Computed values

A complex of F at the C position and vanadium at the Si position in 4H-SiC was studied in r²SCAN, where its binding energy Eb ((F(C)-V(Si))⁺³ formed from F(C)⁺³ + V(Si)⁰, positive means attraction) equals 0.73 eV, its binding energy Eb ((F(C)-V(Si))⁺² formed from F(C)⁺¹ + V(Si)⁺¹, positive means attraction) equals 1.02 eV, its binding energy Eb ((F(C)-V(Si))⁰ formed from F(C)⁺¹ + V(Si)⁻¹, positive means attraction) equals 1.54 eV and its binding energy Eb ((F(C)-V(Si))⁻¹ formed from F(C)⁰ + V(Si)⁻¹, positive means attraction) equals 1.71 eV.

Within r2SCAN+rVV10, WMo2Te4Se2 in P3m1 is found to have an electron effective mass in the ab plane of 0.46 mₑ.

Sr3Ca12Al in P4/mmm was studied in r²SCAN, where its CIELAB lightness L* equals 88, its CIELAB a* (+ red, − green) equals -3, its CIE b* equals 14 and its chroma C* equals 14.

Within r²SCAN, LaMo6S8 in R-3 is found to have an electronic density of states at the Fermi level N(EF) of 0.46 per eV per atom.